DFT results

Task: estimate the PBEsol result for TlCu2Se2 (space group I4/mmm) (remark: without LO-TO splitting).
Answer: highest phonon wavenumber at q = 0 (without LO–TO splitting) 201 cm-1

Q: What does SevenNet-0 (machine-learned potential) give for NbMoAlC (space group P-6m2) (remark: without LO-TO splitting)?
A: The highest phonon wavenumber at q = 0 (without LO–TO splitting) is 471 cm-1.